Crystal	Space group	Theory	Result
Ba2Pd4As3P	P-4m2, no. 115	DFT-r2SCAN	unscreened Drude plasma energy 3.94 eV; unscreened plasma energy (minimum over polarisation directions) 1.33 eV; lowest plasmon frequency 12.68 eV; plasmonic quality factor −ε1/ε2 at 633 nm 0.71; absorptance averaged over the solar spectrum in the opaque limit 43 %; T_vis of a 10 nm film 56 %
Ta4Nb3Sn	P4/mmm, no. 123	DFT-r2SCAN	450 nm reflectance 49 %; 550 nm reflectance 53 %; 633 nm reflectance 60 %; 650 nm reflectance 61 %